DFT results

With r2SCAN, we obtain for cubic HgNaCs2F6 [Fm-3m] a total magnetization of 1.0 μB per formula unit.

Calculations on rhombohedral Sn2AuNb [R-3m] with r2SCAN yield a total magnetization of 0.00 μB per formula unit.

Calculations on Zr2CSe MAX phase with PBEsol yield a total magnetization of 0.00 μB per formula unit.

With HSE06, we obtain for MgCu2ZnO4 [Pmm2] (remark: doubtful) a total magnetization of 0.02 μB per formula unit.

With r2SCAN, we obtain for hexagonal BiPb2Eu3Li3 [P-6m2] (remark: the magnetic order is undecided) a total magnetization of 21.05 μB per formula unit.

Calculations on cubic Pd4Ni3SrO12 [Im-3] with r²SCAN+U yield a total magnetization of 5.88 μB per formula unit.

With r²SCAN+rVV10, we obtain for orthorhombic Ge4SbSe5 [Immm] a total magnetization of 0.00 μB per formula unit.

Calculations on tetragonal NaI3O8 [P-4] with r2SCAN yield a total magnetization of 0.00 μB per formula unit.

With PBE, we obtain for Y2ScIr [P21/c] a total magnetization of 0.00 μB per formula unit.

Calculations on K3FeO5 [I4/mcm] with r²SCAN+U yield a total magnetization of 3.00 μB per formula unit.

With r²SCAN+rVV10, we obtain for orthorhombic Fe4NaS4 [Cmmm] a total magnetization of 0.00 μB per formula unit.

Calculations on CsRb2Co3F9 [C2] with PBE+U (remark: another spin order may be lower) yield a total magnetization of 9.0 μB per formula unit.